{"compound": "RbBeCl3", "space_group": "Cmc21", "method": "r²SCAN+rVV10", "ΔE_hull [meV/atom]": 11, "cohesion energy [eV atom⁻¹]": 3.73, "crystal density [g cm⁻³]": 2.65}
{"compound": "Sr2IrTaO6", "space_group": "C2/m", "method": "r²SCAN", "ΔE_hull [meV/atom]": 11, "cohesion energy [eV atom⁻¹]": 6.25, "crystal density [g cm⁻³]": 8.48, "formation energy per atom including spin-orbit coupling [eV atom⁻¹]": -2.685}
{"compound": "CsPt(HF2)F4", "space_group": "C2", "method": "r²SCAN", "ΔE_hull [meV/atom]": 32, "cohesion energy [eV atom⁻¹]": 3.52, "crystal density [g cm⁻³]": 4.94, "formation energy per atom including spin-orbit coupling [eV atom⁻¹]": -1.979}
{"compound": "CsThSe2F", "space_group": "P21/m", "method": "r²SCAN+rVV10", "ΔE_hull [meV/atom]": 27, "cohesion energy [eV atom⁻¹]": 5.20, "crystal density [g cm⁻³]": 5.41, "formation energy per atom including spin-orbit coupling [eV atom⁻¹]": -2.517}
{"compound": "Li2NpPuF8", "space_group": "I-4", "method": "r²SCAN+U", "ΔE_hull [meV/atom]": 51, "crystal density [g cm⁻³]": 6.71}
{"compound": "Na8Cu5O10", "space_group": "Cm", "method": "r²SCAN", "ΔE_hull [meV/atom]": 0.0, "cohesion energy [eV atom⁻¹]": 3.68, "crystal density [g cm⁻³]": 3.67}
{"compound": "C38H28N2O8", "space_group": "P-1", "method": "r²SCAN+rVV10", "ΔE_hull [meV/atom]": 195, "cohesion energy [eV atom⁻¹]": 5.35, "crystal density [g cm⁻³]": 1.44}
{"compound": "ScSb3S6", "space_group": "P21/m", "method": "r²SCAN+rVV10", "ΔE_hull [meV/atom]": 50, "cohesion energy [eV atom⁻¹]": 3.85, "crystal density [g cm⁻³]": 4.28, "formation energy per atom including spin-orbit coupling [eV atom⁻¹]": -0.736}
{"compound": "BaP8", "space_group": "P-1", "method": "r²SCAN", "ΔE_hull [meV/atom]": 3, "cohesion energy [eV atom⁻¹]": 3.64, "crystal density [g cm⁻³]": 3.15}
{"compound": "K3Ni2F7", "space_group": "I4/mmm", "method": "r²SCAN+U", "ΔE_hull [meV/atom]": 0.0, "crystal density [g cm⁻³]": 3.60}
{"compound": "Sc2SnTe4", "space_group": "C2/m", "method": "r²SCAN+rVV10", "ΔE_hull [meV/atom]": 44, "cohesion energy [eV atom⁻¹]": 4.20, "crystal density [g cm⁻³]": 5.37, "formation energy per atom including spin-orbit coupling [eV atom⁻¹]": -1.056}
{"compound": "C26H22CuN4O10", "space_group": "P-1", "method": "r²SCAN+rVV10", "ΔE_hull [meV/atom]": 327, "cohesion energy [eV atom⁻¹]": 5.04, "crystal density [g cm⁻³]": 1.68}